* B2Al2N3As (space group Cmm2): LDA unit cell volume (Z = 2) 159.4 Å³
* As4Se3 (space group R-3m): r2SCAN+rVV10 unit cell volume (hexagonal axes, 21 atoms) 481.7 Å³
* BaSrZn (space group I4mm): PBE unit cell volume (6 atoms) 242.3 Å³
* ScSbSe2Te (space group R3m): LDA unit cell volume (hexagonal axes) 390.9 Å³, number of formula units Z 3
* CaGa2P2 (space group R-3m): HSE06 unit cell volume (hexagonal axes) 316.6 Å³, number of atoms in the cell 15, volume per atom 21.11 Å³
* Sc4Pt2PdLi (space group R-3m): r2SCAN unit cell volume (hexagonal axes) 430.1 Å³, number of atoms in the cell 24
* SnGeSi2O8 (space group Pm): rigid-ion Morse (force field) unit cell volume (12 atoms) 113.5 Å³
* MgCuO2 (space group P21/m): PBEsol unit cell volume (16 atoms) 158.3 Å³
* PbCaFeNbO6 (space group F-43m): PBE unit cell volume 511.3 Å³, number of atoms in the cell 40
* gamma-CuI: PBEsol+SOC unit cell volume 209.8 Å³, number of formula units Z 4
* B4P2AsSb (space group P-4m2): LDA unit cell volume (Z = 1) 105.3 Å³
* NdNi4C4 (space group P42/n): PBE unit cell volume (Z = 2) 189.9 Å³
* Fe2Pt9Au (space group P4/mmm): r2SCAN unit cell volume (12 atoms) 180.7 Å³
* InB4N5 (space group Cm): PET-OMat-S (machine-learned potential) unit cell volume 149.2 Å³, number of formula units Z 2
* AlGaP2 (space group P-4m2): LDA unit cell volume 80.32 Å³, number of formula units Z 1
* CdCN2 (space group R-3m): LDA unit cell volume (hexagonal axes) 152.1 Å³, number of formula units Z 3